{"formula": "orthorhombic Co₂Cr₂VNb₃", "sg": "Fmm2, no. 42", "xc": "PET-OMat-S (machine-learned potential)", "unit cell volume (32 atoms) [Å³]": 451.0, "volume per atom [Å³]": 14.09}
{"formula": "w-BN", "sg": "P63mc", "xc": "PET-OMAD-S (machine-learned potential)", "unit cell volume [Å³]": 23.50, "number of formula units Z": 2, "volume per atom [Å³]": 5.875}